Calculated properties

Calculations on CrZn$_3$P$_4$ [C2/m] with r2SCAN+rVV10 yield a total magnetic moment of 0.00 μB per formula unit. Calculations on yttrium manganate [P6$_3$cm] with rVV10 (remark: in its own antiferromagnetic order) yield a net moment of 0.00 μB/formula unit. Calculations on GdCu$_2$In [Fm$\bar{3}$m] with HSE06 (remark: other calculations of this phase find no net moment) yield a total spin moment of 7.12 μB per formula unit. With r2SCAN, we obtain for Hf$_5$TiN$_5$ [C2/m] a total spin moment per formula unit of 0.00 μB. With r2SCAN, we obtain for B20 CoSi [P213] a net moment per formula unit of 0.00 μB. With PBE, we obtain for NiAs2O6 [P-31m] (remark: other calculations of this phase find no net moment) a net moment per formula unit of 2.00 μB. With PBEsol, we obtain for Fe6InGe [P4/mmm] (remark: another spin order may be lower) a total magnetic moment per formula unit of 13.44 μB. Calculations on CeHgN$_2$ [R$\bar{3}$m] with r2SCAN yield a total magnetic moment per formula unit of 0.00 μB. With r2SCAN+rVV10, we obtain for Ni$_3$BiN [P6$_3$/mmc] (remark: the magnetic order is undecided) a net magnetic moment of 0.00 μB/formula unit. Calculations on BeF2 [P6222] with r2SCAN yield a total spin moment of 0.00 μB per formula unit. With LDA, we obtain for Eu$_2$SeTe [Pmmn] (remark: another spin order may be lower) a total magnetic moment per formula unit of 13.89 Bohr magnetons. Calculations on L11 PtCo [R$\bar{3}$m] with LDA yield a net magnetic moment of 2.08 μB/formula unit.